Computed values

Co1 Fe1 Ir2 in I4̄m2, No. 119 was studied in r2SCAN, where its unscreened plasma frequency equals 4.61 eV, its rms electron group velocity at EF equals 3.45 ×10⁵ m/s, its interconnect figure of merit ρλ equals 8.72 ×10⁻¹⁶ Ω m², its min. plasma freq. equals 4.17 eV, its maximum Drude plasma frequency equals 4.82 eV and its product of bulk resistivity and mean free path (ρ0λ) along the optimal axis equals 8.12 ×10⁻¹⁶ Ω m². Within r2SCAN+rVV10, Cr1 S3 Sn1 in P2₁/m, No. 11 is found to have an elastic tensor component C46 of 3.2 GPa. Within r2SCAN, MnFe3Si4 in R3 is found to have a shear modulus of 115 GPa and an elastic modulus (E) of 292 GPa. Within r2SCAN, Mn5Co2Al in P4/mmm is found to have a maximum on-site magnetic moment of 3.59 μB, a magnetization of 1.51 T, an absolute DOS spin polarization at EF of 24 % and an energy by which FM order is favored over the best competing order of -124 meV per magnetic atom. As1 Be2 P3 Si2 in C2, No. 5 was studied in r2SCAN, where its highest thickness-shear piezoelectric coupling K² equals 0.4 %, its maximum e31,f of a clamped film equals 0.20 C m⁻² and its max. energy harvesting FoM equals 0.5 GPa. Within r2SCAN, a neutral vacancy on the barium sublattice (V_Ba) (site 3 of 3) in Ba3 K1 Nb4 O12 in P4/mmm, No. 123 (supercell size: 40 atoms) is found to have an electronic density of states near the Fermi level (within about 0.4 eV) of 0.193 states/eV per atom. Hf1 Sc1 Si4 in Amm2, No. 38 was studied in r2SCAN, where its N(EF) equals 0.25 per eV per atom. Within r2SCAN, Li4As2O7 in P-1 is found to have an electron polaron coupling constant α of 2.07, an e⁻ polaron binding energy of 168 meV, a polaron mass for electrons of 0.93 m_e, a hole Fröhlich parameter αh of 6.67 and a mean polar LO phonon energy of 79 meV. Within r2SCAN, Bi1 F6 Pd1 in Fm3̄m, No. 225 is found to have an unsigned on-site spin magnetic moment (Pd, w/ SOC) of 0.76 μB and a total spin moment M_spin with spin–orbit coupling (SOC) of 0.99 μB per formula unit. Within r2SCAN, Mg2 Sc5 in I4/mmm, No. 139 is found to have a worst-axis ρ0λ of 205 ×10⁻¹⁶ Ω m² and a spin polarisation of the current of -9 %. BaIrF6 in R-3 was studied in r2SCAN, where its E above hull equals 0.0 meV/atom, its cohesive energy equals 4.53 eV per atom, its ρ equals 6.43 g cm⁻³ and its formation energy with SOC equals -2.754 eV per atom. The (101̄0) face of Ge2 Ni3 Sr1 in P6₃/mmc, No. 194 (10.4-Å-thick slab) was studied in PBEsol, where its electronic density of states near the Fermi level (within about 0.2 eV) equals 0.795 states/eV per atom. hexagonal MoN(101̄0) on a hexagonal MoC(101̄0) substrate, lattice match 2 was studied in r2SCAN+rVV10, where its work per unit area to separate the interface into two free surfaces equals 4.26 J/m^2 and its shortest distance across the interface equals 1.41 angstrom. C-terminated WC(0001) with an In(101) overlayer was studied in r2SCAN+rVV10, where its reversible work per unit area to separate the interface into two free surfaces equals 2.89 J/m^2, its metal–substrate work of adhesion Wa (not exceeding 2σ_metal) equals 1.03 J/m^2, its contact angle (CA) equals 0 ° and its interfacial distance equals 1.68 angstrom. C1 Hf2 in Fd3̄m, No. 227 was studied in PBEsol with spin–orbit coupling, where its electron-phonon coupling parameter λep equals 0.16, its Σλ_ν/λ for the three lowest phonon branches (ν = 1–3) equals 16 %, its critical temperature for superconductivity equals 0.00 K, its Tc^aniso equals 0.00 K, its electronic heat capacity coefficient renormalised by electron-phonon coupling equals 2.6 mJ/(K² mol of formula units) and its N_↑(EF) + N_↓(EF) equals 0.32 per eV per atom. Within r2SCAN+rVV10 with HSE06 band edges, ZnTe in P63mc is found to have a p-type doping limit above the VBM of -0.61 eV and an n-type doping limit (E_CBM − EF) of 0.55 eV. Within r2SCAN+rVV10 with HSE06 band edges, the single-layer WSi₂N₄/ZrTe₂ interface (remark: this method failed a lab check: a barrier's change between two contacts, against spectra) is found to have an n-type barrier height of 1.987 eV and a p-type barrier height of 0.707 eV. Within r2SCAN+rVV10, As2O3 in P21 (layer: kind 1 of 2) is found to have a layer thickness d (between outermost atomic centres) of 2.07 angstrom, a stacking period per layer in the parent crystal of 4.31 angstrom and a minimum interlayer atom–atom distance of 2.89 angstrom. Tb replacing In in monoclinic CuInSeS in Cc (in the growth environment that most promotes this defect) was studied in r2SCAN with HSE06 band edges, where its defect formation energy of the 0 charge state for EF at the valence band edge equals 1.17 eV. C2 Gd1 K1 O6 in C2/c, No. 15 was studied in r2SCAN, where its hole effective mass mh* at 29° from the (001) normal equals 2.5 m_e, its effective mass of holes in the b direction equals 3.4 m_e and its hole band mass in a direction inclined at 29° to [100] equals 19 m_e. Within r2SCAN, Mg3Rh2Cd3 in P-62m is found to have a Vzz(Cd) of 12.1 ×10²¹ V/m² and an EFG asymmetry parameter η at the Cd site of 0.02. Within PET-MAD-S 1.6+D3(BJ) (machine-learned potential), Ti4SnS10 in C2/m (+2.4% biaxial strain in the (001) plane) is found to have a V/N of 21 Å³ per atom. Within r2SCAN, Pt4 Rh5 in I4/mmm, No. 139 is found to have a mean net atomic charge of Rh from Bader analysis of 0.16 e and a mean net atomic charge of Pt from Bader analysis of -0.20 e. Within r2SCAN, Al1 Ca2 O6 Rh1 in P2₁/c, No. 14 is found to have a Rh local moment of 0.84 μB.